Formula	Space group	Functional	Result
Y$_{11}$Al$_{20}$MoO$_{48}$	No. 22	r²SCAN	cell volume (Z = 4) 3453 Å³
B$_2$PN	No. 122	r²SCAN	cell volume (16 atoms) 137.6 Å³; volume per atom 8.598 Å³
Cu$_2$InAlSe$_4$	No. 39	PET-OMAD-S (machine-learned potential)	cell volume 726.5 Å³; number of formula units Z 4
CaMg$_2$Sb$_2$	No. 164	PBEsol+D3(BJ)-ATM	cell volume (5 atoms) 133.0 Å³